DFT results

According to r2SCAN+rVV10, monoclinic CuF₂O₂ (C2/m, monoclinic) has a copper electric field gradient (Vzz) of -18.2 ×10²¹ V/m², a magnitude of the Cu quadrupole coupling constant of 96.6 MHz, a highest Cu NQR frequency of 48.5 MHz, an oxygen electric field gradient (Vzz) of 14.3 ×10²¹ V/m² and a (Vxx − Vyy)/Vzz at the O site of 0.02.

According to r²SCAN, Nb4MoFe (P4/mmm) has an iron electric field gradient (Vzz) of -3.14 ×10²¹ V/m² and a (Vxx − Vyy)/Vzz at the Fe site of 0.00.

At the r2SCAN+rVV10 level, Sr3Ac2UP6 (C2/m) shows an actinium electric field gradient (Vzz) of 11.4 ×10²¹ V/m² and a (Vxx − Vyy)/Vzz at the Ac site of 0.05.

According to r²SCAN, orthorhombic InPt₂RhY₃Zn₂ (Amm2, orthorhombic) has a rhodium electric field gradient (Vzz) of -5.13 ×10²¹ V/m², a zinc electric field gradient (Vzz) of 1.79 ×10²¹ V/m², a (Vxx − Vyy)/Vzz at the Zn site of 0.60, a magnitude of the Zn quadrupole coupling constant of 5.29 MHz and a highest Zn NQR frequency of 1.50 MHz.

At the r²SCAN level, tetragonal BaGe₂Pd₂ (I4/mmm, tetragonal) shows a barium electric field gradient (Vzz) of -6.86 ×10²¹ V/m², a (Vxx − Vyy)/Vzz at the Ba site of 0.00, a magnitude of the Ba quadrupole coupling constant of 39.1 MHz, a highest Ba NQR frequency of 19.6 MHz, a palladium electric field gradient (Vzz) of 3.74 ×10²¹ V/m² and a (Vxx − Vyy)/Vzz at the Pd site of 0.00.

According to r²SCAN, orthorhombic NbSnTiZn (Pmmm, orthorhombic) has a titanium electric field gradient (Vzz) of 3.91 ×10²¹ V/m², a (Vxx − Vyy)/Vzz at the Ti site of 0.61, a magnitude of the Ti quadrupole coupling constant of 23.3 MHz, a highest Ti NQR frequency of 4.80 MHz, a niobium electric field gradient (Vzz) of -5.36 ×10²¹ V/m² and a (Vxx − Vyy)/Vzz at the Nb site of 0.87.

At the r2SCAN+rVV10 level, triclinic C₄H₈ClN₅ (P1̄, triclinic) shows a chlorine electric field gradient (Vzz) of 3.43 ×10²¹ V/m², a (Vxx − Vyy)/Vzz at the Cl site of 0.54, a magnitude of the Cl quadrupole coupling constant of 6.77 MHz and a highest Cl NQR frequency of 3.55 MHz.

At the r²SCAN level, cubic CuSe₇Y₈ (Fm3̄m, cubic) shows a copper electric field gradient (Vzz) of 0.00 ×10²¹ V/m².

According to r²SCAN, orthorhombic Rh₆SiZn₅ (Immm, orthorhombic) has a silicon electric field gradient (Vzz) of 0.61 ×10²¹ V/m² and a (Vxx − Vyy)/Vzz at the Si site of 0.98.

According to r²SCAN, rhombohedral CaCuPdZn (R3m, rhombohedral) has a zinc electric field gradient (Vzz) of 7.95 ×10²¹ V/m², a (Vxx − Vyy)/Vzz at the Zn site of 0.00, a magnitude of the Zn quadrupole coupling constant of 23.4 MHz and a highest Zn NQR frequency of 7.03 MHz.

According to r²SCAN, tetragonal CeRhSi₃ (I4mm, tetragonal) has a rhodium electric field gradient (Vzz) of -3.35 ×10²¹ V/m² and a (Vxx − Vyy)/Vzz at the Rh site of 0.03.

According to r2SCAN+U, monoclinic AgFeLaMgO₆ (Pc, monoclinic) has a magnesium electric field gradient (Vzz) of -0.78 ×10²¹ V/m², a (Vxx − Vyy)/Vzz at the Mg site of 0.57, a magnitude of the Mg quadrupole coupling constant of 3.77 MHz, a highest Mg NQR frequency of 1.07 MHz, an iron electric field gradient (Vzz) of -5.09 ×10²¹ V/m² and a (Vxx − Vyy)/Vzz at the Fe site of 0.19.

According to r²SCAN, rhombohedral B₁₃N₂ (R3̄m, rhombohedral) has a nitrogen electric field gradient (Vzz) of 0.84 ×10²¹ V/m², a (Vxx − Vyy)/Vzz at the N site of 0.61, a magnitude of the N quadrupole coupling constant of 0.418 MHz and a highest N NQR frequency of 0.376 MHz.

According to r2SCAN+rVV10, BaCaN (P3m1) has a barium electric field gradient (Vzz) of -16.2 ×10²¹ V/m², a (Vxx − Vyy)/Vzz at the Ba site of 0.00, a magnitude of the Ba quadrupole coupling constant of 92.5 MHz, a highest Ba NQR frequency of 46.2 MHz, a calcium electric field gradient (Vzz) of 1.19 ×10²¹ V/m² and a (Vxx − Vyy)/Vzz at the Ca site of 0.00.

At the r²SCAN level, trigonal C₂N₄Ti₉ (P3̄c1, trigonal) shows a carbon electric field gradient (Vzz) of 0.43 ×10²¹ V/m² and a (Vxx − Vyy)/Vzz at the C site of 0.00.

According to r²SCAN, tetragonal NbRh₅Y₂Zn₂ (P4/mbm, tetragonal) has a zinc electric field gradient (Vzz) of -3.32 ×10²¹ V/m², a (Vxx − Vyy)/Vzz at the Zn site of 0.41, a magnitude of the Zn quadrupole coupling constant of 9.78 MHz and a highest Zn NQR frequency of 2.84 MHz.

According to r2SCAN+rVV10, orthorhombic AlOCl (aluminum oxychloride) (Pmmn, orthorhombic) has an aluminum electric field gradient (Vzz) of -2.06 ×10²¹ V/m², a (Vxx − Vyy)/Vzz at the Al site of 0.33, a magnitude of the Al quadrupole coupling constant of 7.31 MHz, a highest Al NQR frequency of 2.15 MHz, an oxygen electric field gradient (Vzz) of -1.76 ×10²¹ V/m² and a (Vxx − Vyy)/Vzz at the O site of 0.92.

According to r2SCAN+rVV10, monoclinic LaNa₃Te₆Y₂ (C2/m, monoclinic) has a lanthanum electric field gradient (Vzz) of 1.36 ×10²¹ V/m², a (Vxx − Vyy)/Vzz at the La site of 0.21, a magnitude of the La quadrupole coupling constant of 6.77 MHz, a highest La NQR frequency of 1.44 MHz, an yttrium electric field gradient (Vzz) of -0.20 ×10²¹ V/m² and a (Vxx − Vyy)/Vzz at the Y site of 0.36.

According to r2SCAN+U, monoclinic CrO₅P (Cc, monoclinic) has a chromium electric field gradient (Vzz) of 11.6 ×10²¹ V/m², a (Vxx − Vyy)/Vzz at the Cr site of 0.17, a magnitude of the Cr quadrupole coupling constant of 42.0 MHz, a highest Cr NQR frequency of 21.1 MHz, a phosphorus electric field gradient (Vzz) of 0.91 ×10²¹ V/m² and a (Vxx − Vyy)/Vzz at the P site of 0.75.

At the r²SCAN level, tetragonal Ga₅Rh₄Ru (P4/mmm, tetragonal) shows a ruthenium electric field gradient (Vzz) of 4.01 ×10²¹ V/m², a (Vxx − Vyy)/Vzz at the Ru site of 0.00, a magnitude of the Ru quadrupole coupling constant of 44.6 MHz and a highest Ru NQR frequency of 13.4 MHz.

At the r2SCAN+U+rVV10 level, monoclinic Cl₁₂MnSn₅ (C2/m, monoclinic) shows a manganese electric field gradient (Vzz) of 1.41 ×10²¹ V/m², a (Vxx − Vyy)/Vzz at the Mn site of 0.10, a magnitude of the Mn quadrupole coupling constant of 11.3 MHz and a highest Mn NQR frequency of 3.37 MHz.

According to r²SCAN, D022 zirconium trialuminide (I4/mmm, tetragonal) has a zirconium electric field gradient (Vzz) of -4.13 ×10²¹ V/m², a (Vxx − Vyy)/Vzz at the Zr site of 0.00, a magnitude of the Zr quadrupole coupling constant of 17.6 MHz and a highest Zr NQR frequency of 5.27 MHz.

According to r²SCAN, orthorhombic N₃Sr₂Ta (Cmc2₁, orthorhombic) has a strontium electric field gradient (Vzz) of 1.57 ×10²¹ V/m², a (Vxx − Vyy)/Vzz at the Sr site of 0.73, a magnitude of the Sr quadrupole coupling constant of 11.6 MHz, a highest Sr NQR frequency of 1.84 MHz, a tantalum electric field gradient (Vzz) of 19.3 ×10²¹ V/m² and a (Vxx − Vyy)/Vzz at the Ta site of 0.46.

At the r²SCAN level, YGa2Al2 (I4/mmm) shows an yttrium electric field gradient (Vzz) of 1.64 ×10²¹ V/m², a (Vxx − Vyy)/Vzz at the Y site of 0.00, a gallium electric field gradient (Vzz) of 2.13 ×10²¹ V/m², a (Vxx − Vyy)/Vzz at the Ga site of 0.00, a magnitude of the Ga quadrupole coupling constant of 8.83 MHz and a highest Ga NQR frequency of 4.41 MHz.

According to r²SCAN, rhombohedral AuGa₄Pd₃ (R3, rhombohedral) has a palladium electric field gradient (Vzz) of 0.84 ×10²¹ V/m², a (Vxx − Vyy)/Vzz at the Pd site of 0.82, a magnitude of the Pd quadrupole coupling constant of 13.4 MHz and a highest Pd NQR frequency of 3.65 MHz.

At the r²SCAN level, orthorhombic Ca₃Rh₂Sb₃ (Cmcm, orthorhombic) shows a rhodium electric field gradient (Vzz) of 5.93 ×10²¹ V/m² and a (Vxx − Vyy)/Vzz at the Rh site of 0.02.

According to r²SCAN, tetragonal F₆InKTl₂ (I4/m, tetragonal) has an indium electric field gradient (Vzz) of 0.188 ×10²¹ V/m², a (Vxx − Vyy)/Vzz at the In site of 0.00, a magnitude of the In quadrupole coupling constant of 3.50 MHz and a highest In NQR frequency of 0.584 MHz.

At the r²SCAN level, CaNiGeSi2 (I4mm) shows a calcium electric field gradient (Vzz) of 0.88 ×10²¹ V/m², a (Vxx − Vyy)/Vzz at the Ca site of 0.00, a magnitude of the Ca quadrupole coupling constant of 0.872 MHz, a highest Ca NQR frequency of 0.187 MHz, a nickel electric field gradient (Vzz) of -1.59 ×10²¹ V/m² and a (Vxx − Vyy)/Vzz at the Ni site of 0.00.

According to r²SCAN, orthorhombic AsLiMoO₆ (Pna2₁, orthorhombic) has a lithium electric field gradient (Vzz) of -0.071 ×10²¹ V/m², a (Vxx − Vyy)/Vzz at the Li site of 0.96, a magnitude of the Li quadrupole coupling constant of 0.068 MHz, a highest Li NQR frequency of 0.039 MHz, a molybdenum electric field gradient (Vzz) of 11.2 ×10²¹ V/m² and a (Vxx − Vyy)/Vzz at the Mo site of 0.66.

According to r2SCAN+rVV10, orthorhombic La₂Se₄Y₃ (Immm, orthorhombic) has a lanthanum electric field gradient (Vzz) of -7.43 ×10²¹ V/m², a (Vxx − Vyy)/Vzz at the La site of 0.22, a magnitude of the La quadrupole coupling constant of 37.0 MHz and a highest La NQR frequency of 7.90 MHz.

According to r²SCAN, TlCuMnSe2 (I-4m2) has a thallium electric field gradient (Vzz) of 0.41 ×10²¹ V/m², a (Vxx − Vyy)/Vzz at the Tl site of 0.46, a copper electric field gradient (Vzz) of -0.50 ×10²¹ V/m², a (Vxx − Vyy)/Vzz at the Cu site of 0.02, a magnitude of the Cu quadrupole coupling constant of 2.68 MHz and a highest Cu NQR frequency of 1.34 MHz.

According to r²SCAN, monoclinic AlLi₄O₆Ru (C2, monoclinic) has an aluminum electric field gradient (Vzz) of 0.053 ×10²¹ V/m², a (Vxx − Vyy)/Vzz at the Al site of 0.66, a magnitude of the Al quadrupole coupling constant of 0.186 MHz, a highest Al NQR frequency of 0.052 MHz, a ruthenium electric field gradient (Vzz) of 1.92 ×10²¹ V/m² and a (Vxx − Vyy)/Vzz at the Ru site of 0.36.